{"formula": "Cu3PSe4 (copper selenophosphate)", "sg": "I-42m, no. 121", "case": "free holes", "xc": "HSE06 + SOC", "max. power factor/τ (Seebeck magnitude ≥ 100 μV/K, T = 300 K) [×10¹⁰ W/(m K² s)]": 10}
{"formula": "cubic K2Zn2(SO4)3", "xc": "DFT (r2SCAN)", "calculated direct gap Eg^dir [eV]": 5.58}